{"compound": "orthorhombic NiSn₃", "space_group": "Cmce, #64", "method": "r²SCAN", "unit cell volume (32 atoms) [Å³]": 682.2}
{"compound": "cubic NaAg₂", "space_group": "Fd3̄m, #227", "method": "MACE-MPA-0 (machine-learned potential)", "unit-cell volume (24 atoms) [Å³]": 528.1}
{"compound": "tetragonal LaFeSi", "space_group": "P4/nmm, #129", "method": "optB88-vdW", "unit-cell volume [Å³]": 119.6, "number of atoms in the cell": 6}
{"compound": "tetragonal CrOsO₆", "space_group": "P4/mbm, #127", "method": "GGA-PBEsol", "volume of the unit cell [Å³]": 189.9, "number of formula units Z": 2}
{"compound": "monoclinic TaNbV₁₀", "space_group": "C2/m, #12", "method": "GGA-PBEsol", "unit cell volume [Å³]": 330.3, "number of formula units Z": 2}
{"compound": "cubic NbCoCu₄", "space_group": "F4̄3m, #216", "method": "r2SCAN+rVV10", "conventional cell volume (Z = 4) [Å³]": 291.4}
{"compound": "sellaite (MgF₂)", "method": "GGA-PBEsol", "unit cell volume (6 atoms) [Å³]": 65.90}
{"compound": "monoclinic Bi₅SbTe₈S", "space_group": "Cm, #8", "method": "rev-vdW-DF2", "conventional cell volume (Z = 2) [Å³]": 1011, "volume per atom [Å³]": 33.71}
{"compound": "orthorhombic ZnAuGe₂", "space_group": "Pmn2₁, #31", "method": "PET-OMAD-S (machine-learned potential)", "remark": "doubtful: it relaxed to a cell whose proportions differ from the given one's by over 8%", "unit cell volume (8 atoms) [Å³]": 142.7, "volume per atom [Å³]": 17.84}
{"compound": "rhombohedral AlCu", "space_group": "R3̄m, #166", "method": "LDA", "volume of the unit cell (hexagonal axes, 6 atoms) [Å³]": 77.71, "volume per atom [Å³]": 12.95}
{"compound": "Ni10Si3O16", "space_group": "R-3m", "method": "r2SCAN+U", "volume of the unit cell (hexagonal axes, Z = 3) [Å³]": 817.8}
{"compound": "hexagonal HfCuAl", "space_group": "P6̄m2, #187", "method": "r2SCAN+rVV10+SOC", "unit-cell volume (3 atoms) [Å³]": 48.34}
{"compound": "altaite (PbTe)", "method": "LDA", "cell volume V [Å³]": 256.6, "number of atoms in the cell": 8}
{"compound": "cubic HfAu₃S₄", "space_group": "P4̄3m, #215", "method": "r²SCAN", "unit-cell volume (8 atoms) [Å³]": 212.1, "volume per atom [Å³]": 26.51}
{"compound": "RhTl3", "space_group": "P42/mnm", "method": "r²SCAN", "volume of the unit cell (Z = 4) [Å³]": 393.6}
{"compound": "tetragonal Zr₂PtPd₃Si₄", "space_group": "P4̄m2, #115", "method": "GGA-PBEsol", "cell volume (10 atoms) [Å³]": 157.6}
{"compound": "Sc4AlBN6", "space_group": "P3m1", "method": "PET-OMat-S (machine-learned potential)", "unit cell volume [Å³]": 151.4, "number of formula units Z": 1, "volume per atom [Å³]": 12.62}
{"compound": "monoclinic In₈AlGaAs₁₀", "space_group": "Cm, #8", "method": "PET-OMAD-S (machine-learned potential)", "cell volume V (40 atoms) [Å³]": 1084}
{"compound": "rhombohedral LaTaP₂", "space_group": "R3̄m, #166", "method": "AM05", "volume of the unit cell (hexagonal axes, 12 atoms) [Å³]": 238.6}
{"compound": "SrYNO", "space_group": "P4/mmm", "method": "TPSS", "unit cell volume [Å³]": 63.83, "number of atoms in the cell": 4}
{"compound": "hexagonal NbC", "space_group": "P6₃/mmc, #194", "method": "CHGNet 0.3.0 (machine-learned potential)", "volume of the conventional unit cell [Å³]": 45.83, "number of atoms in the cell": 4, "volume per atom [Å³]": 11.46}
{"compound": "cubic HfSc₃N₄", "space_group": "Pm3̄m, #221", "method": "GGA-PBE", "cell volume V (8 atoms) [Å³]": 91.84}
{"compound": "Ba7As3N2", "space_group": "I4/mmm", "method": "PET-MAD-S 1.6 (machine-learned potential)", "volume of the unit cell (24 atoms) [Å³]": 777.8}
{"compound": "Fe2GeSi", "space_group": "P4/mmm", "method": "r²SCAN", "cell volume V [Å³]": 43.64, "number of formula units Z": 1}